Q: What does r2SCAN+U give for RhVOF4 [P-1] (remark: the magnetic order is undecided)?
A: The total spin moment is 2.00 μB/formula unit.

Task: estimate the r2SCAN+U result for NiOs2O6 [R3].
Answer: total spin moment 2.00 μB/formula unit

Task: estimate the rVV10 result for nickel sulfate (NiSO4) [Cmcm] (remark: in its own antiferromagnetic order).
Answer: total spin moment 0.00 μB/formula unit

Task: estimate the GGA-PBE result for tin diselenide (SnSe2) [P-3m1].
Answer: total spin moment 0.00 μB/formula unit

Task: estimate the HSE result for rhombohedral barium titanate [R3m].
Answer: total spin moment 0.00 μB/formula unit

Q: What does r²SCAN give for γ-molybdenum monocarbide?
A: The total spin moment is 0.00 μB/formula unit.

Q: What does HSE06+D3 give for tin monoxide (SnO) [Cmcm]?
A: The total spin moment is 0.00 μB/formula unit.

Q: What does HISS give for dysprosium niobate (DyNbO4) [C2/c] (remark: other calculations of this phase find no net moment)?
A: The total spin moment is 5.00 μB/formula unit.

Q: What does vdW-DF-cx give for barium hydride fluoride (BaHF) [P-62m]?
A: The total spin moment is 0.00 μB/formula unit.

Task: estimate the r²SCAN result for NbCoP2 [P-6m2].
Answer: total spin moment 0.00 μB/formula unit

Q: What does r²SCAN give for HfPtSn [F-43m]?
A: The total spin moment is 0.00 μB/formula unit.

Task: estimate the DFT-LDA result for alpha-molybdenum trichloride.
Answer: total spin moment 0.00 μB/formula unit